Simulation summary

BaGeAs2O8 (space group #12), +1.6% biaxial strain in the (001) plane, other dimensions held / HSE06 / onset energy of strong light absorption (abs. coeff. 10/μm): 6.047 eV / spectral reflectance at 589 nm: 7.404 % / n at 589 nm: 1.748 / k (589 nm): 0.000 / n at 193 nm: 2.090 / k (193 nm): 0.248
gold(III) chloride (AuCl3) (space group #14), +3% shear strain between [001] and [010] / GW (G₀W₀@r2SCAN) / onset energy of strong light absorption (abs. coeff. 10/μm): 3.509 eV / spectral reflectance at 589 nm: 13.90 % / n at 589 nm: 2.189 / k (589 nm): 0.000 / n at 193 nm: 1.558 / k (193 nm): 1.265
Al4B2N2As3P (space group P1) / B1WC / onset energy of strong light absorption (abs. coeff. 10/μm): 3.177 eV / spectral reflectance at 589 nm: 26.30 % / n at 589 nm: 3.104 / k (589 nm): 0.049 / n at 193 nm: 2.611 / k (193 nm): 2.631